Simulation summary

compound  space group  system  method  remark  result
Al2 Nb1 O8 Ta1  Cm, no. 8  P-for-O substitution (PO) (site 6 of 8), 12.5% P doping  WC  -  net spin moment of the cell 1 μB; largest spin moment on one atom 0.277 μB
zinc metasilicate (ZnSiO$_3$)  Ibam, no. 72  Sb-for-Si substitution (SbSi), on 1 of 12 sublattice sites  AM05  -  net spin moment of the cell 1 μB; largest spin moment on one atom 0.374 μB
NiTl2OsO6  Fm-3m  In substituting for Ni, 1 in 4  SCAN+rVV10  not the ground state  net spin moment of the cell 6.98 μB; largest spin moment on one atom 1.746 μB
Cd4 Mg2 Se7 Zn1  R3m, no. 160  neutral Cd vacancy (VCd) (site 3 of 4), calculated in a cell of 42 atoms  r²SCAN+D4  doubtful: the moment doesn't fit the electron count, so bands are partly filled on this k-mesh  net spin moment of the cell 1.75 μB; largest spin moment on one atom 0.408 μB
Bi2 Mn1 S4  I4$_1$/amd, no. 141  Fe-for-Mn substitution (FeMn), on 1 of 4 sublattice sites  PBEsol  -  net spin moment of the cell 1 μB; largest spin moment on one atom 3.926 μB
Hf3 N5 Ti1 V1  R3m, no. 160  neutral Hf vacancy (Vac$_{\mathrm{Hf}}$) (site 2 of 3), calculated in a cell of 40 atoms  HSE12s  -  net spin moment of the cell 9.751 μB; largest spin moment on one atom 2.134 μB
Sn6SiO8  F-43m  Re substituting for Sn, 8.33% Re  PBEsol  -  net spin moment of the cell 0.998 μB; largest spin moment on one atom 0.794 μB
Ba2 Ca1 S3  P$\bar{3}$m1, no. 164  As-for-S substitution (AsS) (next to 3 Ba and 3 Ca), on 1 of 12 sublattice sites  PBEsol  -  net spin moment of the cell 1 μB; largest spin moment on one atom 0.432 μB
HfPtS4  P-3m1  neutral S vacancy (next to 3 Hf), 24-atom cell  r²SCAN+D3(BJ)  doubtful: the moment doesn't fit the electron count, so bands are partly filled on this k-mesh  net spin moment of the cell 1.778 μB; largest spin moment on one atom 0.255 μB
Cs2 Ir1 O6 Pd1  P$\bar{3}$m1, no. 164  neutral O vacancy (VO), calculated in a cell of 30 atoms  PBEsol  not the ground state  net spin moment of the cell 5 μB; largest spin moment on one atom 1.101 μB
tetragonal rutile tin dioxide  -  Na-for-Sn substitution (NaSn), 25% Na doping  PBEsol  -  net spin moment of the cell 3 μB; largest spin moment on one atom 0.691 μB
As1 Bi1 K4 Na2  P$\bar{6}$m2, no. 187  Se-for-As substitution (SeAs), on 1 of 4 sublattice sites  LDA  doubtful  net spin moment of the cell 0.001 μB; largest spin moment on one atom 0.000 μB
Mg1 S5 Se1 Zn5  P3m1, no. 156  P-for-Se substitution (PSe), on 1 of 4 sublattice sites  PBEsol+D3(BJ)  doubtful: the moment doesn't fit the electron count, so bands are partly filled on this k-mesh  net spin moment of the cell 0.555 μB; largest spin moment on one atom 0.217 μB
Ca6 Ge1 O8  Fm$\bar{3}$m, no. 225  neutral Li at an interstitial site (Li$_{\mathrm{i}}$), calculated in a cell of 30 atoms  AM05  doubtful: the run may have ended in a false, metastable or unconverged electronic or spin state  net spin moment of the cell 0.000 μB; largest spin moment on one atom 0.000 μB
Al1 Ga5 N6  Pm, no. 6  neutral Ga vacancy (VGa) (site 5 of 5), calculated in a cell of 24 atoms  WC  -  net spin moment of the cell 2.969 μB; largest spin moment on one atom 0.619 μB
Mg3Zn4S7  Cm  neutral Mg vacancy (site 1 of 3), 42-atom cell  AM05+SOC  doubtful: the moment doesn't fit the electron count, so bands are partly filled on this k-mesh  net spin moment of the cell 1.629 μB; largest spin moment on one atom 0.210 μB; largest orbital moment on one atom, in size 0.005 μB
Pt1 S3 Te1 Zr1  P3m1, no. 156  vanadium-for-Pt substitution, on 1 of 4 sublattice sites  mTASK  -  net spin moment of the cell 0.999 μB; largest spin moment on one atom 1.918 μB
Cd1 O5 Si1 Sn1  C2/c, no. 15  Ga-for-Si substitution (GaSi), on 1 of 4 sublattice sites  r2SCAN  -  net spin moment of the cell 1 μB; largest spin moment on one atom 0.253 μB
Ag2 Cr1 Pd9  P4/mmm, no. 123  Fe-for-Cr substitution (FeCr), on 1 of 4 sublattice sites  BEEF-vdW  not the ground state; doubtful  net spin moment of the cell 13.74 μB
Cl6 Li2 Rb1 Y1  R$\bar{3}$, no. 148  neutral Cl self-interstitial (Cl$_{\mathrm{i}}$), calculated in a cell of 40 atoms  PBEsol  -  net spin moment of the cell 1 μB; largest spin moment on one atom 0.437 μB
RbTe  P-62m  Bi substituting for Te (site 2 of 2), 1 in 18  r2SCAN  -  net spin moment of the cell 1 μB; largest spin moment on one atom 0.398 μB
Cs2 Se4 Tl1 V1  I$\bar{4}$2m, no. 121  Pb-for-Tl substitution (Pb$_{\mathrm{Tl}}$), on 1 of 4 sublattice sites  PBEsol  -  net spin moment of the cell 1 μB; largest spin moment on one atom 0.508 μB
I3 K2 Rb1  P$\bar{3}$m1, no. 164  neutral I vacancy (VI) (next to 3 K and 3 Rb), calculated in a cell of 24 atoms  r²SCAN+D3(BJ)-ATM  -  net spin moment of the cell 1 μB; largest spin moment on one atom 0.028 μB
iodine monochloride (ICl)  Cm, no. 8  neutral Cl vacancy (VCl) (1-fold site), calculated in a cell of 32 atoms  EV93  -  net spin moment of the cell 1 μB; largest spin moment on one atom 0.270 μB